First-principles data

GaAgCs2F6 (space group #225) by r2SCAN (remark: without LO-TO splitting) → highest zone-center phonon frequency 513 cm⁻¹
Ca2CdSb2 (space group Pnma) by HSE06 → computed least direct gap 0.78 eV
Rb$_{2}$CoO$_{3}$ (space group Cmcm) by r2SCAN+U → density 4.64 g/cm³
Al$_{4}$NAs$_{3}$ (space group I$\bar{4}$2m) by PBEsol → formation energy -0.57 eV per atom
MgMn(CO$_{3}$)$_{2}$ (space group R$\bar{3}$) by r2SCAN+U → volume 9.8 Å³ per atom
BaSrHf2O6 (space group Pmma) by r2SCAN → volume 14.2 Å³ per atom
Th$_{2}$Au (space group I4/mcm) by r2SCAN → density 13.08 g/cm³, energy above competing phases -15 meV/atom, cohesive energy 5.56 eV/atom, states at Fermi level 1.14 per eV per atom
Ni$_{2}$Pd$_{3}$Au$_{2}$O$_{8}$ (space group P$\bar{1}$) by r2SCAN → density 7.71 g/cm³, energy above competing phases 71 meV/atom, cohesive energy 4.00 eV/atom
Sr$_{2}$HfSnN$_{4}$ (space group C2/m) by PBE → computed smallest direct gap 1.356 eV
CoB2O4 (space group I-4) by PBEsol+U+V → d share of the valence-band top by PBEsol+U+V 11 %, mean U by linear response 7.19 eV, mean V to the ligands by linear response 0.81 eV
BaCu2Sb2 (space group I4/mmm) by r2SCAN+rVV10, for the best-conducting or the mean polarisation → energy of the lowest plasmon for the best-conducting or the mean polarisation 12.60 eV
Cs$_{2}$VOF$_{5}$ (space group I4mm), gap: HSE06, wavelength: 228, thickness: 500 by r2SCAN with independent particles and HSE06's gap, where absorption reaches 1 per μm → photon energy at which absorption reaches 1 per μm 5.88 eV
ScZrBi (space group I4/mmm) by r2SCAN → density 7.87 g/cm³, cohesive energy 4.57 eV/atom, states at Fermi level 1.07 per eV per atom
NaLiMg$_{2}$H$_{6}$ (space group R3) by PBEsol → density 1.36 g/cm³
Ca2Pd3Be (space group R-3m) by PBEsol → resistivity at 300 K of a square wire 8 nm wide 24.8 μΩ cm
SrMnO$_{3}$ (strontium manganite) (space group I4/mcm), neutral O monovacancy ($\mathrm{V_{O}}$) (site 1 of 2), 40-atom supercell, referenced to the pure elements by PBEsol → formation energy 2.58 eV